First-principles data

Ba$_2$Ru$_2$O$_7$ (space group Ima2) by PBEsol+DMFT at 600 K, paramagnetic → largest single-axis instantaneous local moment from dynamical mean-field theory 2.60 Bohr magnetons, max. long-lived local moment m$_z$ (DMFT, PM phase) 2.24 Bohr magnetons, PM-phase electronic gap within DMFT 0.0 eV
triclinic nickel metavanadate by PBEsol+DMFT at 600 K, paramagnetic → largest single-axis instantaneous local moment from dynamical mean-field theory 1.87 Bohr magnetons, max. long-lived local moment m$_z$ (DMFT, PM phase) 1.81 Bohr magnetons, PM-phase electronic gap within DMFT 2.45 eV